Simulation summary

Crystal, Method, Remark, Result
Pd (001)/Sr-terminated orthorhombic perovskite-type SrZrO3 (101) interface, r2SCAN+rVV10, this method failed a lab check: a work of adhesion's change between two substrates, work of separation 1.28 J/m²; work of adhesion (at most twice the metal's surface energy) 1.28 J/m²; contact angle 113 degrees
"LiPb (11-20) on a bcc W (110) substrate, coincidence cell 2", r2SCAN+rVV10, -, work of separation 2.52 J/m²; shortest distance across 2.89 Å; contact potential -1.10 eV
R-3m Ba2PCl(10-14) on P31c Si3N4(10-10), r2SCAN+rVV10, -, work of separation 2.01 J/m²; shortest distance across 2.11 Å; interface dipole -1.39 eV
BaTe2 (112) on a GaAs (110) substrate, r2SCAN+rVV10, -, work of separation 0.65 J/m²; shortest distance across 2.67 Å; interface dipole -0.91 eV